Compound; Space group; Case; Method; Remark; Result
NbPt6Sn; P4/mmm, tetragonal; -; MACE-MPA-0 (machine-learned potential); -; minimum optical phonon frequency ω_min at the Γ point (imaginary modes negative) 58.76 cm^-1
Mg2RhSi; P63/mmc, hexagonal; neutral magnesium-site vacancy, 32 atoms per supercell; DFT (r2SCAN); doubtful; density of states N(E) averaged over approximately E_F ± 0.4 eV 0.322 states/eV per atom
ScCoRh2C; P4/mmm, tetragonal; -; DFT (r2SCAN); -; mean atomic volume 12.7 Å^3/atom
La8RhGe5; I-4, tetragonal; -; DFT (r2SCAN); -; "mean net atomic charge of La from Bader analysis 1.38 e; mean net atomic charge of Rh from Bader analysis -1.78 e; mean net atomic charge of Ge from Bader analysis -1.85 e"
magnesium metaborate; C2/c, monoclinic; temperature: 300, mass of: Mg, mass: 50.9; Boltzmann equation in PET-MAD, on a structure that the potential relaxed and DFT didn't, with Mg's mass set to 50.9; -; "off-diagonal share of the phonon thermal conductivity at 300 K (BTE, machine-learned force field, mass of one atomic species changed) 3.53 %; 4ph share of the total scattering rate of heat-carrying phonons at 300 K (phonon BTE with an ML potential, mass substitution on one element) 5.9 %; phonon mean free path at 50% cumulative lattice thermal conductivity at 300 K (BTE, machine-learning potential, one element's mass changed) 18.4 nm; lattice thermal conductivity along the a axis at 300 K from the Boltzmann transport equation using a machine learning interatomic potential, with the mass of one element altered 8.99 W m-1 K-1; BTE-calculated LTC along the b axis at 300 K using a machine-learned force field with one element assigned a different mass 12.56 W m-1 K-1; lattice thermal conductivity along the c axis at 300 K (BTE, machine-learning potential) with the atomic mass of one element changed 17.85 W m-1 K-1"
Zn2MoO4(TeO3); P21; -; r2SCAN, corrected for spin-orbit coupling; -; formation energy from the elements -1.69 eV/atom
BaSr2BiN; P4/mmm; -; r2SCAN+rVV10; -; "occupation n_5p per Ba atom 5.9; Ba 5p-band center vs. E_F (occupied states) -13.49 eV; occupation n_6s per Bi atom 1.8; Bi 6s-band center vs. E_F (occupied states) -10.45 eV; occupation n_6p per Bi atom 4.8; Bi 6p-band center vs. E_F (occupied states) -1.98 eV"
rhombohedral C3S; R3m, rhombohedral; -; DFT (r2SCAN); without LO-TO splitting; highest-frequency Γ mode without LO–TO splitting 1037 cm^-1
LaMgGe (1 0 0); P4/nmm, tetragonal; terminated by LaMgGe over LaMgGe; DFT (r2SCAN); -; site-projected magnetic moment of the outermost La atoms 0.34 μ_B
Cu2GeTe3; Imm2; -2% biaxial strain in the (010) plane; DFT (r2SCAN); -; "first-shell Cu bond distance (max.) 2.552 angstrom; out-of-plane strain normal to (010) 1.484 %"
Ba3SSe2; P-3m1, trigonal; -; DFT-PBEsol; -; mean atomic volume 33.9 Å^3/atom
InN (11-20) [P63mc]/InGaN2 (100) [Pmc21] [wurtzite (11-20)] junction; -; -; r2SCAN+rVV10; -; "work of separation (WoS) 3.76 J/m^2; smallest cross-interface atomic separation 1.95 angstrom; interface dipole potential step ΔV -0.86 eV"